When NiIn₂O₄ in I4/mmm, #139 is calculated with r2SCAN, the cell volume V (14 atoms) is 160.4 Å³. When YCo₂Ge₂ in I4/mmm, #139 is calculated with PET-OMat-S (machine-learned potential), the cell volume V is 158.8 Å³ and the number of formula units Z is 2. We ran PBEsol on CrMnAs₂ in Pmn2₁, #31 and found that its cell volume V (8 atoms) is 110.2 Å³ and its volume per atom is 13.78 Å³. When FeO in Fm3̄m, #225 is calculated with PBEsol, the cell volume V (Z = 4) is 76.70 Å³. When LiSi₂N₃ in Cmc2₁, #36 is calculated with r2SCAN, the cell volume V is 232.6 Å³ and the number of formula units Z is 4. When Ca₃Ti₂Ta₂N₈ in C2/m, #12 is calculated with r2SCAN, the cell volume V (30 atoms) is 376.5 Å³. We ran PBEsol on coesite (SiO₂) and found that its cell volume V (Z = 16) is 557.4 Å³. When Zn₂InAlO₅ in P6₃/mmc, #194 is calculated with WC, the cell volume V (Z = 2) is 206.7 Å³. When CuFe₇C₂ in P4/mmm, #123 is calculated with PET-OMat-S (machine-learned potential), the cell volume V (Z = 1) is 106.9 Å³ and the volume per atom is 10.69 Å³. When gamma'-Bi₂MoO₆ is calculated with B3LYP (remark: it relaxed far from the starting structure), the cell volume V (144 atoms) is 2352 Å³. We ran r²SCAN+U on Ra₃BaCo₄O₁₂ in P6̄m2, #187 and found that its cell volume V (20 atoms) is 276.8 Å³. We ran r2SCAN on Fe₄Ge₂B in I4/mcm, #140 and found that its cell volume V (28 atoms) is 335.7 Å³. When HfZr3Si2 in Fmm2 is calculated with r2SCAN, the cell volume V is 460.3 Å³ and the number of formula units Z is 4. We ran PBEsol on FeSbSe in P2₁/c, #14 and found that its cell volume V is 209.7 Å³, its number of formula units Z is 4 and its volume per atom is 17.47 Å³. When fcc Au is calculated with PBE, the cell volume V (4 atoms) is 71.83 Å³. When L21 Co₂ZnGe is calculated with r2SCAN, the cell volume V is 184.3 Å³, the number of atoms in the cell is 16 and the volume per atom is 11.52 Å³.